First-principles data

At the vdW-DF3-opt2 level, MgZn2Se2Te (Cm) shows a conventional cell volume of 311.4 Å³ and a number of formula units Z of 2. According to GFN1-xTB (tight binding), orthorhombic GaAlPAs (Pmm2) has a cell volume V of 88.82 Å³, a number of formula units Z of 1 and a volume per atom of 22.21 Å³. According to SevenNet-0 (machine-learned potential), monoclinic InB2NAsP (Pm) has a conventional cell volume (12 atoms) of 169.7 Å³ and a volume per atom of 14.15 Å³. At the MACE-MPA-0 (machine-learned potential) level, cubic BaPbO3 (Pm-3m) shows a cell volume (Z = 1) of 82.38 Å³. According to DFT (LDA), rhombohedral Zn3Al3Ga2 (R-3m) has a volume of the conventional unit cell (hexagonal axes) of 366.3 Å³, a number of formula units Z of 3 and a volume per atom of 15.26 Å³. According to DFT-PBEsol, tetragonal Nb2TaMo2 (I4/mmm) has a volume of the conventional unit cell of 165.6 Å³ and a number of atoms in the cell of 10. At the PET-OMat-S (machine-learned potential) level, rhombohedral Sr8InN4 (R-3m) shows a volume of the unit cell (hexagonal axes) of 1252 Å³ and a number of atoms in the cell of 39. According to DFT-r2SCAN, CdSiSe2S (P42/mnm) has a cell volume V of 572.8 Å³ and a number of atoms in the cell of 20. According to RPBE, orthorhombic tridymite (silicon dioxide) (C2221) has a unit cell volume (Z = 8) of 361.7 Å³ and a volume per atom of 15.07 Å³. At the r2SCAN+rVV10 level, BaAl2Te2Se2 (Cccm) shows a unit cell volume (28 atoms) of 903.0 Å³. According to DFT-PBE, CdZnTe2 (I-42d) (remark: doubtful: the cell may not be fully relaxed) has a unit cell volume of 524.6 Å³, a number of atoms in the cell of 16 and a volume per atom of 32.79 Å³. According to DFT-r2SCAN, Li4TeO5 (P-1) has a unit cell volume of 181.6 Å³ and a number of atoms in the cell of 20. According to r2SCAN+rVV10, orthorhombic lead monoxide (Cmce) has a unit cell volume (16 atoms) of 351.4 Å³. According to DFT-PBEsol, tetragonal Hf2VMoGa2 (P-4m2) has a conventional cell volume (6 atoms) of 99.78 Å³. At the PBE+D3(BJ) level, NaSbSe2 (R-3m) shows a cell volume V (hexagonal axes) of 300.9 Å³ and a number of formula units Z of 3. At the r2SCAN+rVV10 level, triclinic Cu4AuPO4 (P-1) shows a volume of the unit cell (Z = 2) of 251.2 Å³. According to MACE-MPA-0 (machine-learned potential), rhombohedral LiRuO3 (R3c) has a conventional cell volume (hexagonal axes, 30 atoms) of 299.7 Å³. According to DFT-r2SCAN, monoclinic ordered SnCd0.5Hg0.5Te2 (P2/m) has a unit cell volume (8 atoms) of 243.8 Å³ and a volume per atom of 30.47 Å³. At the DFT-PBEsol level, B2 YAu (Pm-3m) shows a cell volume V of 44.64 Å³ and a number of formula units Z of 1. According to DFT-PBEsol, monoclinic CsNa2TaSeS3 (Cm) has a volume of the unit cell of 470.4 Å³ and a number of formula units Z of 2. According to DFT-HSE06, tetragonal ordered Mg0.5Hg0.5SnP2 (I-4) has a cell volume of 401.8 Å³, a number of atoms in the cell of 16 and a volume per atom of 25.11 Å³. At the DFT-r2SCAN level, eta-Hf3N2 (R-3m) shows a cell volume V (hexagonal axes) of 207.9 Å³ and a number of atoms in the cell of 15. At the vdW-DF2 level, BaSrZn2SiSn (P3m1) shows a cell volume of 182.1 Å³ and a number of formula units Z of 1. According to DFT-r2SCAN, tetragonal Hf4CrC5 (I4/m) has a cell volume V (Z = 2) of 238.4 Å³. At the MS2 level, hcp Ta (P63/mmc) shows a unit cell volume of 36.18 Å³ and a number of atoms in the cell of 2. At the DFT-r2SCAN level, tetragonal Hf5B2 (I4/mmm) shows a unit cell volume (Z = 2) of 253.4 Å³ and a volume per atom of 18.10 Å³. According to MACE-MPA-0 (machine-learned potential), beta-Ti3Au (Pm-3n) has a unit-cell volume (Z = 2) of 131.8 Å³ and a volume per atom of 16.48 Å³. According to PET-MAD-S 1.6 (machine-learned potential), AgAlHBr3 (P1) has a unit cell volume (6 atoms) of 178.0 Å³ and a volume per atom of 29.67 Å³. According to DFT-PBEsol, monoclinic Y2WMoGe2C (Cm) has a unit cell volume (Z = 2) of 247.1 Å³. According to DFT-HSE06, orthorhombic BeHg3SeTe3 (Amm2) has a volume of the unit cell (16 atoms) of 483.4 Å³. At the DFT-HSE06 level, hexagonal zinc(II) sulfide (P63mc) shows a cell volume V (32 atoms) of 638.8 Å³. According to DFT-r2SCAN, tetragonal K2TiBrCl5 (I4mm) has a unit cell volume of 487.3 Å³ and a number of formula units Z of 2.